r2SCAN+rVV10 and r2SCAN predicts that GeP2Se6 (R3) has a Fröhlich coupling constant α for electrons of 0.357, an electron polaron binding energy of 7.9 meV, an effective mass of the electron polaron of 0.21 mₑ, a hole Fröhlich coupling constant of 0.953, a hole polaron binding energy of 21 meV and a hole polaron effective mass of 1.5 mₑ. DFT (r2SCAN) gives monoclinic TiZrO4 (P2/c) a Fröhlich coupling constant α for electrons of 3.21, an electron polaron binding energy of 275 meV, a hole Fröhlich coupling constant of 2.82 and a hole polaron binding energy of 240 meV. DFT (r2SCAN) predicts that PrBi2O4I (P4/mmm) has a Fröhlich coupling constant α for electrons of 1.32, an electron polaron binding energy of 52 meV, an effective mass of the electron polaron of 0.31 mₑ and an average energy of the polar longitudinal-optic modes of 40 meV. DFT (r2SCAN) predicts that monoclinic ZrMgY2O6 (P21/c) has a Fröhlich coupling constant α for electrons of 3.37, an electron polaron binding energy of 247 meV, an effective mass of the electron polaron of 2.9 mₑ, a hole Fröhlich coupling constant of 4.74, a hole polaron binding energy of 362 meV and an average energy of the polar longitudinal-optic modes of 70 meV. DFT (r2SCAN) gives Y2O2(CN2) (P-3m1) a Fröhlich coupling constant α for electrons of 2.27, an electron polaron binding energy of 156 meV, an effective mass of the electron polaron of 1.3 mₑ, a hole Fröhlich coupling constant of 5.63 and an average energy of the polar longitudinal-optic modes of 66 meV. DFT (r2SCAN) predicts that natroxalate (Na2C2O4) has a Fröhlich coupling constant α for electrons of 7.96 and an average energy of the polar longitudinal-optic modes of 43 meV. DFT (r2SCAN) predicts that La3NS3 (Pnma) has a Fröhlich coupling constant α for electrons of 1.57, an electron polaron binding energy of 65 meV, an effective mass of the electron polaron of 0.83 mₑ and an average energy of the polar longitudinal-optic modes of 41 meV. DFT (r2SCAN) predicts that orthorhombic Ga4Ca3O9 (Cmm2) has a Fröhlich coupling constant α for electrons of 2.04, an electron polaron binding energy of 121 meV, an effective mass of the electron polaron of 0.56 mₑ, a hole Fröhlich coupling constant of 7.17 and an average energy of the polar longitudinal-optic modes of 58 meV. DFT (r2SCAN) gives BaAgSF (P4/nmm) a Fröhlich coupling constant α for electrons of 2.11, an electron polaron binding energy of 65 meV, an effective mass of the electron polaron of 0.62 mₑ, a hole Fröhlich coupling constant of 4.09, a hole polaron binding energy of 134 meV and an average energy of the polar longitudinal-optic modes of 30 meV. DFT (r2SCAN) gives Mg3B7O13F boracite a Fröhlich coupling constant α for electrons of 2.34, an electron polaron binding energy of 244 meV, an effective mass of the electron polaron of 1.2 mₑ, a hole Fröhlich coupling constant of 5.87 and an average energy of the polar longitudinal-optic modes of 101 meV. r2SCAN+rVV10 and r2SCAN predicts that tetragonal AlAgSiTe4 (I-4) has a Fröhlich coupling constant α for electrons of 0.293, an electron polaron binding energy of 8.6 meV, an effective mass of the electron polaron of 0.48 mₑ, a hole Fröhlich coupling constant of 0.305, a hole polaron binding energy of 9.0 meV and a hole polaron effective mass of 0.50 mₑ. r2SCAN+rVV10 and r2SCAN predicts that monoclinic Ba2SiTe2S2 (P21/m) has a Fröhlich coupling constant α for electrons of 1.95, an electron polaron binding energy of 40 meV, an effective mass of the electron polaron of 0.89 mₑ, a hole Fröhlich coupling constant of 1.98, a hole polaron binding energy of 42 meV and a hole polaron effective mass of 0.99 mₑ.